Calculated properties

PBE0 predicts that ZrSnO4 [Cmmm] has a formation energy of -2.62 eV/atom. r²SCAN+rVV10 predicts that hexagonal NbVSe4 [P-6m2] has a formation energy of -0.92 eV/atom. r²SCAN+rVV10 gives NaB3As [P-3m1] a formation energy of -0.17 eV/atom. r2SCAN gives tetragonal Co2Al3 [I4/mmm] a formation energy of -0.46 eV/atom. r2SCAN gives monoclinic SnGe2O6 [C2/c] a formation energy of -1.76 eV/atom. PBEsol predicts that trigonal Pd9Pb2Ge [P-3m1] has a formation energy of -0.32 eV/atom. optB88-vdW gives triclinic CaGaAlSe2TeS [P1] (remark: doubtful: it includes the strain energy of another functional's geometry) a formation energy of -1.13 eV/atom. r2SCAN predicts that cubic TaCo2 [Fd-3m] (remark: doubtful) has a formation energy of -0.12 eV/atom. r2SCAN predicts that monoclinic Au8Zn2Al [C2/m] has a formation energy of -0.18 eV/atom. r2SCAN predicts that tetragonal Y4TiIr5 [P4/mmm] has a formation energy of -0.84 eV/atom. r2SCAN gives rhombohedral NaSmTe2 [R-3m] a formation energy of -1.59 eV/atom. r2SCAN predicts that SrAgSn2 [Cmcm] has a formation energy of -0.40 eV/atom. r2SCAN predicts that orthorhombic Sr5Sn2Ge [Ima2] has a formation energy of -0.74 eV/atom. r2SCAN gives a random alloy of AgIn0.5Al0.5O2 [R-3m] a formation energy of -1.67 eV/atom. r2SCAN gives tetragonal LaPd2GaSi [P4/nmm] a formation energy of -0.93 eV/atom. r²SCAN+U gives tetragonal CrRhTaO6 [P4_2nm] a formation energy of -2.23 eV/atom.